Computed values

* monoclinic gadolinium disulfide (GdS2) (space group P21/c): Boltzmann equation in the hybrid HSE06 (remark: without scattering by spins) ratio of maximum to minimum directional lattice thermal conductivity at room temperature from the Boltzmann transport equation with HSE06 1.15, lattice thermal conductivity along the least conductive direction at room temperature (BTE, HSE06) 2.50 W/(m·K), HSE06-BTE ⟨κl⟩ at room temperature 2.75 W/(m·K)